First-principles data

formula	symmetry	functional	result
BP$_{2}$Rb$_{3}$	No. 15	r²SCAN+rVV10	average on-site harmonic force constant for rubidium 29 N/m; average on-site harmonic force constant for boron 294 N/m; average on-site harmonic force constant for phosphorus 164 N/m
Ba$_{2}$GaGeN	No. 11	HSE06	calculated band-gap energy 0.38 eV